Formula	Symmetry	System	Functional	Remark	Result
monoclinic C4H6O4	P21/c	-	MN12-SX	-	calculated band gap E_g 5.59 eV
hexagonal Ge3LaRh6Sb	P-6m2	-	r2SCAN meta-GGA	-	5p-projected local density of states at the Fermi level per eV per antimony atom 0.17
monoclinic Cu4Ga2Sc3	C2/m	-	r2SCAN meta-GGA	-	ρ × λ (worst axis) 21.5 ×10⁻¹⁶ Ω m²
Si(SeO3)2	P21/c	at 600 K	r2SCAN meta-GGA	-	upper cut-off frequency enclosing 50% of the integrated spectral thermal conductivity κ(ω) for 100 nm grains 84 cm⁻¹; upper cut-off frequency enclosing 90% of the integrated spectral thermal conductivity κ(ω) for 100 nm grains 344 cm⁻¹
monoclinic ZrO2	P21/c	F on O's site next to Y on Zr's site	HSE06 hybrid DFT	-	total magnetic moment in charge state +1 1 μB; total magnetic moment in charge state 0 0 μB; total magnetic moment in charge state -1 1 μB
orthorhombic HfSc3Zr4	Pmn21	-	r2SCAN meta-GGA	-	main component V_zz of the EFG tensor at Hf 14.1 ×10²¹ V/m²; Hf quadrupolar asymmetry parameter η_Q 0.30; magnitude of e²qQ/h at the Hf site 1146 MHz; highest NQR transition frequency for Hf 243 MHz
monoclinic O4SnTi	Cm	at 300 K	r2SCAN meta-GGA	-	median free path ℓ of the phonons that carry heat 44 nm; median v_g of heat-carrying phonons 3.7 km s⁻¹; median heat-carrier lifetime 9.4 ps
monoclinic CaSb3	C2/m	-	r2SCAN+rVV10	-	main component V_zz of the EFG tensor at Ca 1.59 ×10²¹ V/m²; Ca quadrupolar asymmetry parameter η_Q 0.56; magnitude of e²qQ/h at the Ca site 1.56 MHz; highest NQR transition frequency for Ca 0.324 MHz
monoclinic Cd4GeSe6	Cc	-	r2SCAN+rVV10	-	m* of holes at 7° from the a-axis 0.62 m_e; effective mass of holes in the b direction 1.1 m_e; effective hole mass along a direction tilted 7° from the normal to the a–b plane 2.3 m_e
La2Au2Sn	P4/mbm	-	r2SCAN meta-GGA	-	average volume per atom 26.7 Å^3/atom
tetragonal AlAuTa	P4/nmm	-	HSE06 hybrid DFT	doubtful: it includes the strain energy of another functional's geometry	enthalpy of formation -0.28 eV/atom
monoclinic MgNiY3	P21/m	-	r2SCAN meta-GGA	-	main component V_zz of the EFG tensor at Mg 0.25 ×10²¹ V/m²; Mg quadrupolar asymmetry parameter η_Q 0.73; magnitude of e²qQ/h at the Mg site 1.21 MHz; highest NQR transition frequency for Mg 0.335 MHz; main component V_zz of the EFG tensor at Ni -8.75 ×10²¹ V/m²; Ni quadrupolar asymmetry parameter η_Q 0.59
RaSrCl4	P4/mmm	-	r2SCAN+rVV10	-	hole effective mass in the ab plane 1.4 m_e; hole effective mass along c 4.1 m_e
TlNiCl3	P63/mmc	-	r2SCAN+U	-	main component V_zz of the EFG tensor at Cl -7.30 ×10²¹ V/m²; Cl quadrupolar asymmetry parameter η_Q 0.45; magnitude of e²qQ/h at the Cl site 14.4 MHz; highest NQR transition frequency for Cl 7.45 MHz
Li3VS3Te	R3m	-	DFT (PBEsol)	doubtful	average volume per atom 27.0 Å^3/atom
Mg5Au4Sn	P4/mmm	-	r2SCAN meta-GGA	-	bare conduction-electron plasma energy E_p 8.15 eV; smallest principal Drude plasma energy ħω_p 6.97 eV; lowest bulk plasmon energy 9.26 eV; Q_LSP (−ε′/ε″) at 633 nm 2.3; solar absorptance of an opaque sample 13 %; luminous transmittance T_lum for a 10 nm thin film 25 %